Computed values

[DFT-PBEsol] LiBeP [No. 194]: cell volume = 81.64 Å³, number of formula units Z = 2
[rev-vdW-DF2] WSn3S3Se5 [P3m1]: unit-cell volume = 283.7 Å³, number of atoms in the cell = 12
[DFT-PBEsol] TiTaSb [No. 139]: unit-cell volume (12 atoms) = 227.6 Å³
[BKS (force field)] SiO2 [No. 181]: conventional cell volume (9 atoms) = 124.3 Å³
[DFT (LDA)] Au3Cu3Ga2 [Pmmm]: unit cell volume (8 atoms) = 113.4 Å³
[DFT-PBEsol] Au2In2Bi [P-3m1]: conventional cell volume = 122.3 Å³, number of atoms in the cell = 5, volume per atom = 24.46 Å³
[DFT-HSE06] MgZnSi2O6 [No. 15]: unit cell volume = 440.9 Å³, number of formula units Z = 4
[DFT-r2SCAN] Ba2AlGa3O8 [No. 1]: unit cell volume = 217.7 Å³, number of atoms in the cell = 14
[MACE-MPA-0 (machine-learned potential)] Sc3RhCo2 [No. 123]: cell volume = 94.77 Å³, number of atoms in the cell = 6
[DFT-r2SCAN] Be2TeO [P-4m2]: conventional cell volume (4 atoms) = 54.30 Å³
[DFT-r2SCAN] MgBe2P2 [No. 164]: cell volume (Z = 1) = 71.35 Å³
[r²SCAN+D3(BJ)-ATM] C18H10Cl2O2S2 [No. 14]: volume of the conventional unit cell = 756.9 Å³, number of atoms in the cell = 68, volume per atom = 11.13 Å³
[rev-vdW-DF2] GaAl5P6 [No. 21]: unit cell volume = 498.8 Å³, number of atoms in the cell = 24
[DFT-r2SCAN] NbMoSi [No. 69]: volume of the conventional unit cell (Z = 8) = 367.1 Å³
[HSE06+D3] C5H10N10O2 [P-1]: volume of the conventional unit cell = 561.1 Å³, number of formula units Z = 2
[AM05] CuZn2AlS4 [I-4]: unit cell volume (16 atoms) = 298.6 Å³, volume per atom = 18.66 Å³